Computed values

InYN2 in R3m by WC => cell volume V (hexagonal axes) 203.2 Å³, number of atoms in the cell 12, volume per atom 16.93 Å³
LiCaMg2 in P4/mmm by MACE-MPA-0 (machine-learned potential) => conventional cell volume 102.8 Å³, number of atoms in the cell 4
tetragonal SrHfPt in P4/nmm, #129 by DFT (LDA) => unit-cell volume (6 atoms) 152.6 Å³
orthorhombic YAuAs2 in Cmce, #64 by DFT (r2SCAN) => cell volume 657.9 Å³, number of atoms in the cell 32
trigonal InGeO3 in P-31m, #162 by LAK => unit cell volume (10 atoms) 149.7 Å³
ZrNb2Pt in Ama2 by PET-OMAD-S (machine-learned potential) => conventional cell volume (16 atoms) 282.8 Å³
orthorhombic CaIrGa in Pnma, #62 by DFT (PBE) => unit cell volume 235.9 Å³, number of atoms in the cell 12
Sm7Rh3 in P63mc by DFT (r2SCAN) => cell volume (Z = 2) 541.0 Å³
trigonal Al2CrMoO6 in P-3m1, #164 by r2SCAN+U => unit cell volume (10 atoms) 100.2 Å³
tetragonal CsHf2Sb2O in P4/mmm, #123 by DFT (r2SCAN) => volume of the unit cell (6 atoms) 170.6 Å³
tetragonal Sc2MoSi5 in I4mm, #107 by r2SCAN+rVV10 => unit-cell volume (Z = 2) 241.8 Å³
monoclinic Sn(NH2)2F2 in C2/m, #12 by r2SCAN+rVV10 => volume of the conventional unit cell 165.6 Å³, number of formula units Z 2
cubic Cs2NaAlF6 in Fm-3m, #225 by r2SCAN+rVV10 => cell volume V (40 atoms) 620.0 Å³, volume per atom 15.50 Å³
Sn2SiGeO8 in I-4m2 by SevenNet-l3i5+D3(BJ) (machine-learned potential) => unit cell volume 270.3 Å³, number of formula units Z 2
orthorhombic ScVRe in Imma, #74 by DFT (PBE) => unit cell volume 202.7 Å³, number of atoms in the cell 12
rhombohedral ScAu in R-3m, #166 by PET-OMAD-S (machine-learned potential) => cell volume V (hexagonal axes, 6 atoms) 113.2 Å³
hexagonal Mo2ZnN in P63/mmc, #194 by DFT (PBEsol) => unit cell volume 98.75 Å³, number of formula units Z 2
BaInAlTe4 in P4/nbm by r2SCAN+rVV10 => conventional cell volume 499.7 Å³, number of atoms in the cell 14
orthorhombic Ti5Ir6Cu in Immm, #71 by DFT (r2SCAN) => volume of the conventional unit cell (Z = 2) 349.8 Å³, volume per atom 14.58 Å³
monoclinic TbScSe2 in C2/m, #12 by DFT (r2SCAN) => cell volume V (24 atoms) 531.8 Å³
rhombohedral HfTaSi2 in R-3m, #166 by DFT (PBEsol) => cell volume V (hexagonal axes, 12 atoms) 210.4 Å³
tetragonal InGa2AlAs4 in I-4, #82 by DFT (LDA) => volume of the conventional unit cell (16 atoms) 375.4 Å³
tetragonal MgLa2GaN in P4/mmm, #123 by PET-OMat-S (machine-learned potential) => unit cell volume 114.5 Å³, number of formula units Z 1
rhombohedral CdHgSeTe in R3m, #160 by DFT (PBE) => volume of the unit cell (hexagonal axes, 12 atoms) 399.0 Å³